Computed values

| Crystal | Symmetry | Method | Result | expt. |
|---|---|---|---|---|
| LaIn3 | Pm-3m | r²SCAN | convex hull distance ΔE$_{hull}$ 10 meV per atom; cohesion energy 3.37 eV atom⁻¹; density of states at the Fermi level 0.58 per eV per atom; γ$_{bare}$ 5.44 mJ/(mol K²); density 7.41 g/cm3 | Sommerfeld coefficient 6.28 mJ/(mol K²) (AuCu3 type) |
| SnCdCu$_2$TeSe$_3$ | Cm | r2SCAN+rVV10 | convex hull distance ΔE$_{hull}$ 21 meV per atom; cohesion energy 3.34 eV atom⁻¹; density of states at the Fermi level 0.004 per eV per atom; γ$_{bare}$ 0.072 mJ/(mol K²); density 5.88 g/cm3; formation energy per atom including spin-orbit coupling -0.373 eV atom⁻¹ | - |
| Au2GeTe | R-3m | r²SCAN | convex hull distance ΔE$_{hull}$ 136 meV per atom; cohesion energy 3.17 eV atom⁻¹; density of states at the Fermi level 0.45 per eV per atom; γ$_{bare}$ 4.28 mJ/(mol K²); density 11.48 g/cm3; formation energy per atom including spin-orbit coupling 0.079 eV atom⁻¹ | - |
| Ca-Mg-Pd compound CaMg$_2$Pd$_9$ | P4/mmm | r²SCAN | convex hull distance ΔE$_{hull}$ 27 meV per atom; cohesion energy 4.01 eV atom⁻¹; density of states at the Fermi level 0.86 per eV per atom; γ$_{bare}$ 24.5 mJ/(mol K²); density 9.15 g/cm3 | - |
| ScPt2Ga2 | P21/m | r²SCAN | convex hull distance ΔE$_{hull}$ 80 meV per atom; cohesion energy 5.16 eV atom⁻¹; density of states at the Fermi level 0.32 per eV per atom; γ$_{bare}$ 3.75 mJ/(mol K²); density 10.97 g/cm3; formation energy per atom including spin-orbit coupling -0.925 eV atom⁻¹ | - |
| AgBa$_2$TeO$_6$ | Fm$\bar{3}$m | r²SCAN | convex hull distance ΔE$_{hull}$ 7 meV per atom; cohesion energy 4.50 eV atom⁻¹; density of states at the Fermi level 0.28 per eV per atom; γ$_{bare}$ 6.7 mJ/(mol K²); density 6.91 g/cm3; formation energy per atom including spin-orbit coupling -1.866 eV atom⁻¹ | - |
| Hf3TiFe4 | P4/mmm | r²SCAN | convex hull distance ΔE$_{hull}$ 72 meV per atom; cohesion energy 5.43 eV atom⁻¹; density of states at the Fermi level 0.23 per eV per atom; γ$_{bare}$ 4.24 mJ/(mol K²); density 11.37 g/cm3; formation energy per atom including spin-orbit coupling -0.140 eV atom⁻¹ | - |
| Ni$_5$P$_6$O$_{22}$ | P2$_1$/c | r2SCAN+U | convex hull distance ΔE$_{hull}$ 103 meV per atom; density of states at the Fermi level 0.25 per eV per atom; γ$_{bare}$ 19.1 mJ/(mol K²); density 3.40 g/cm3 | - |
| Sc-Hf-Ir compound Sc$_3$HfIr$_{12}$ | P4/mmm | r²SCAN | convex hull distance ΔE$_{hull}$ 9 meV per atom; cohesion energy 7.20 eV atom⁻¹; density of states at the Fermi level 1.05 per eV per atom; γ$_{bare}$ 39.5 mJ/(mol K²); density 17.99 g/cm3; formation energy per atom including spin-orbit coupling -0.696 eV atom⁻¹ | - |
| silver manganese vanadium telluride (Ag$_2$MnV$_2$Te$_6$) | C2/m | r2SCAN+rVV10 | convex hull distance ΔE$_{hull}$ 104 meV per atom; cohesion energy 3.47 eV atom⁻¹; density of states at the Fermi level 0.33 per eV per atom; γ$_{bare}$ 8.6 mJ/(mol K²); density 6.73 g/cm3; formation energy per atom including spin-orbit coupling -0.316 eV atom⁻¹ | - |
| NaCoCrSe3 | P21/m | r²SCAN | convex hull distance ΔE$_{hull}$ 49 meV per atom; cohesion energy 3.60 eV atom⁻¹; density of states at the Fermi level 0.22 per eV per atom; γ$_{bare}$ 3.18 mJ/(mol K²); density 4.92 g/cm3 | - |
| Ti-Zn-Al compound Ti$_4$Zn$_5$Al$_2$ | P2/m | r²SCAN | convex hull distance ΔE$_{hull}$ 107 meV per atom; cohesion energy 3.26 eV atom⁻¹; density of states at the Fermi level 0.45 per eV per atom; γ$_{bare}$ 11.6 mJ/(mol K²); density 5.53 g/cm3 | - |